Simulation summary

At the HSE06 level, KPN2 (space group Fd-3m) shows a unit cell volume of 408.0 Å³, a number of atoms in the cell of 32 and a volume per atom of 12.75 Å³. At the r²SCAN level, Mn8Co3Ni2Pd3 (space group Pm-3m) shows a unit cell volume (16 atoms) of 210.9 Å³ and a volume per atom of 13.18 Å³. At the optB88-vdW level, δ′-niobium nitride shows a unit cell volume (Z = 2) of 43.87 Å³ and a volume per atom of 10.97 Å³. At the MACE-MPA-0 (machine-learned potential) level, Ag3GeS4 (space group I-42m) shows a unit cell volume (Z = 2) of 368.3 Å³. According to PBE, Cs2SrI6 (space group P4/mnc) has a unit cell volume of 1131 Å³ and a number of formula units Z of 2. According to r2SCAN+rVV10, elpasolite cesium sodium lanthanum chloride (space group Fm-3m) has a unit cell volume of 1295 Å³ and a number of atoms in the cell of 40. At the r2SCAN+U level, UDyBa2O6 (space group I4/m) shows a unit cell volume of 329.6 Å³ and a number of atoms in the cell of 20. At the LDA level, In2HgSe2 (space group R-3m) (remark: doubtful: it relaxed to a cell whose proportions differ from the given one's by over 8%) shows a unit cell volume (hexagonal axes) of 409.7 Å³ and a number of atoms in the cell of 15.